ordered SrS0.5Te0.5 (space group P4/mmm) / PET-OMAD-S+D3(BJ) (machine-learned potential) / volume of the unit cell 121.3 Å³ / number of atoms in the cell 4 / volume per atom 30.33 Å³
zinc blende ZnSe (space group F-43m) / PET-OMAD-S (machine-learned potential) / volume of the conventional unit cell (8 atoms) 179.0 Å³
F2O6P2Ti (space group P-3m1) / r²SCAN+rVV10 / unit cell volume 137.4 Å³ / number of atoms in the cell 11 / volume per atom 12.49 Å³
HgSSe7Zn7 (space group Pm) / PBE / conventional cell volume 383.8 Å³ / number of formula units Z 1 / volume per atom 23.99 Å³
N8Sc5Zr3 (space group R-3m) / r²SCAN+rVV10 / cell volume V (hexagonal axes) 554.4 Å³ / number of atoms in the cell 48
MgO4Zn3 (space group P3m1) / PET-OMAD-S (machine-learned potential) / conventional cell volume 94.70 Å³ / number of formula units Z 1
CdS2Sn (space group P4mm) / rev-vdW-DF2 / volume of the unit cell (Z = 1) 97.47 Å³
KMnOSe (space group P4/nmm) / BEEF-vdW (remark: not the ground state) / cell volume (Z = 2) 184.0 Å³ / volume per atom 23.00 Å³